First-principles data

AsPSe3 in P2_1/c, point defect V_Se / the study of a defect in HSE06 (with r2SCAN+rVV10's lattice and size correction) / depth of the defect donor level from the conduction band edge (HSE06 hybrid functional): 2.13 eV / HSE06 acceptor ionisation energy of the defect, measured from the top of the valence band: 1.88 eV / deepest defect level from the nearest band edge (HSE06): 0.49 eV
Na2NbSbO6 in P2_1/c, point defect V_O / the study of a defect in HSE06 (with r2SCAN's lattice and size correction) / depth of the defect donor level from the conduction band edge (HSE06 hybrid functional): 1.96 eV / depth of the deepest anion vacancy level from the nearest band edge (HSE06): 1.96 eV